Simulation summary

1. MnAl2I4Br4 [C2/m]: HSE06 calculated Eg (direct) 4.01 eV, calculated E_gap with SO coupling 3.82 eV
2. Ca₃C₃Se [P6̄m2], negative charge carriers (e⁻): HSE06 with spin–orbit coupling Seebeck coefficient at 300 K and a carrier concentration of 1e+18 cm⁻³ -657 μV K⁻¹, Seebeck coefficient at 300 K and a carrier concentration of 1e+19 cm⁻³ -459 μV K⁻¹, Seebeck coefficient at 300 K and a carrier concentration of 1e+20 cm⁻³ -266 μV K⁻¹, Seebeck coefficient at 300 K and a carrier concentration of 1e+21 cm⁻³ -100 μV K⁻¹
3. ZrIrP [P6̄2m]: vdW-DF3-opt1 mean density of states in a window of roughly ±0.2 eV centred on EF 0.700 states/eV per atom
4. RbSnIO6 [P6322]: r2SCAN nearest-neighbour bond length d(I–O) 1.90 Å, nearest-neighbour bond length d(Sn–O) 2.08 Å, nearest-neighbour bond length d(Rb–O) 2.90 Å
5. Pd₆Au₂Ga [P4₂/mnm]: r2SCAN lightness in the CIE L*a*b* color space 82, a* 0.00, yellowness (b*) 6, CIELAB chroma C* 6
6. amorphous SiO₂/largely crystalline HfO₂ with a mixed oxide layer of 75% Ca and 25% Nb: r2SCAN (remark: a learned potential made the glass) gate threshold voltage shift -0.777 V, additional thickness 2.355 Å, per-cation energy referenced to the corresponding crystalline oxide -0.610 eV
7. LaAg₄Sc₃S₈ [P3m1]: HSE06 calculated E_gap with SO coupling 2.57 eV
8. ScMg2In [Cmcm]: r2SCAN Mg quadrupolar coupling constant CQ (absolute value) 3.91 MHz, max. NQR freq. (Mg) 1.15 MHz, EFG Vzz (In) 7.33 ×10²¹ V/m², EFG asymmetry (In) 0.56, In quadrupolar coupling constant CQ (absolute value) 137 MHz, max. NQR freq. (In) 22.2 MHz
9. HfWSi [Pnma]: r2SCAN with the coupling to phonons electronic specific heat coefficient γ calculated with r2SCAN 3.43 mJ/(mol K²)
10. a-Ta₀.₇Hf₀.₃O₂.₃₅ deposited on 4H-SiC: r2SCAN (remark: a learned potential made the glass) gate dielectric density 7.261 g/cm^3, relative permittivity of the insulating film at optical frequencies 3.925
11. La₃VO₇ [Pnma], substitutional Ca on the La site: r2SCAN, against HSE06's band edges position of the defect's donor level below E_CBM 2.57 eV, acceptor ionization energy 1.04 eV, trap depth of the deepest defect level, relative to the nearest band edge 1.04 eV
12. Ti6PdAs2 [P-62m]: HSE06 volume 16 Å³ per atom
13. Cs₂CdSn₃Se₈ [P2₁2₁2₁], substitutional F on the Se site, 4a (0.24, 0.63, 0.16), allowed μi giving the lowest defect ΔHf: r2SCAN+rVV10 with HSE06 band edges (remark: further charges may be stable) energy of defect formation with the Fermi level at the gap centre 0.87 eV
14. NiHfO₃ [R3̄]: r2SCAN+U, with HSE06's ε∞ static dielectric constant 14
15. HfI₂Br₂ [P2/c]: r2SCAN with spin–orbit coupling valence-band spin splitting Δv 0.00 meV, valence-band spin-splitting constant 0.00 eV Å, conduction-band spin splitting 0.00 meV, linear spin-splitting coefficient of the conduction band 0.00 eV Å
16. Heusler Ni₂MnSn [Fm3̄m]: r2SCAN+DMFT at 600 K with a fixed double counting relative DMFT spectral weight of the magnetic ions at the poorer gap edge (taken as 0 for no gap or a gap set by a wide band) 0.00 %